Q: What does LDA give for MgInNO (Pmc2_1, no. 26)?
A: The lowest optical phonon at the zone centre (negative if imaginary) is 75.62 cm⁻¹.

Task: estimate the r2SCAN + spin-orbit coupling result for Cd4MnSe5 (I-4).
Answer: magnetic anisotropy constant 0.011 MJ/m³ and magnetic anisotropy energy 0.019 meV per magnetic atom

Q: What does PBEsol+D3(BJ)+SOC give for ordered CsLi2As0.5Sb0.5 (Pmm2, no. 25)?
A: The shear modulus (Hill average) is 12.55 GPa, the Young's modulus (Hill average) is 31.50 GPa, the Poisson's ratio (Hill average) is 0.255, the longitudinal speed of sound in a polycrystal is 3.141 km/s and the transverse speed of sound in a polycrystal is 1.801 km/s.

Q: What does GGA-PBEsol give for the (001) surface of CaMn4Ge6 (I-42m) (4.4 Å film)?
A: The mean distance to the nearest neighbour is 2.510 Å, the distance between the film's outermost nuclei is 3.321 Å and the shortest distance between two atoms is 2.361 Å.

Q: What does r²SCAN give for Y2In3 (Cmce, no. 64)?
A: The volume is 26.9 Å³/atom.

Q: What does DD-RSH-CAM with spin-orbit coupling give for SrLuScGa2OS6 (P312, no. 149)?
A: The calculated excess of the least direct gap over the band gap by DD-RSH-CAM is 0.35 eV.

Q: What does r2SCAN+rVV10 give for RbAuZrTe3 (P21/m)?
A: The hole mass (along b) is 0.18 m_e, the hole mass (along [101]) is 0.87 m_e and the hole mass (at 12° from [10−1]) is 5.5 m_e.

Task: estimate the r²SCAN result for TiMo6Ga (Amm2, no. 38).
Answer: phonon-limited resistivity at 300 K 60.8 μΩ cm

Task: estimate the r2SCAN+rVV10 with HSE06 band edges result for C on Sb's site in Al4Sb3As (P-43m).
Answer: transition level above valence band (0/-1) 0.06 eV and transition level below conduction band (0/-1) 1.36 eV

Task: estimate the r²SCAN result for Mg6InSn (P-6m2).
Answer: phonon-limited resistivity at 300 K 14.3 μΩ cm

Q: What does rVV10 give for the (100) surface of MgBi2 (C2/m) (10.2 Å film)?
A: The work function is 4.33 eV.

Task: estimate the GGA-PBEsol result for Ti2ZnAl3 (Cmmm).
Answer: longitudinal speed of sound in a polycrystal 7.163 km/s, transverse speed of sound in a polycrystal 4.330 km/s and elastic Debye temperature 574.4 K